formula	space group	system	functional	result
NaBaVF6	P312	+0.5% biaxial strain in the (0001) plane	DFT-PBEsol	largest on-site spin moment 1.798 μ_B; energy relative to the unstrained structure 0.047 meV atom⁻¹; mean in-plane stress σ_∥ (positive = tensile) 0.305 GPa
Tl2MgO4	No. 74	-	DFT-r2SCAN	mean Bader basin volume V_Bader of Tl 17.3 Å3; mean Bader basin volume V_Bader of Mg 4.8 Å3; mean Bader basin volume V_Bader of O 14.1 Å3